DFT results

[HSE06 hybrid DFT] titanium orthosilicate (space group F-43m, #216), (1 0 0) slab, top layer half a plane of O, then Ti, from the bulk band edges: surface electron affinity = 2.67 eV
[HSE06 hybrid DFT] BiSb3Te6 (space group R3m, #160), (0001) slab, top layer Te, then Sb, Te and Bi, from the bulk band edges: surface electron affinity = 4.26 eV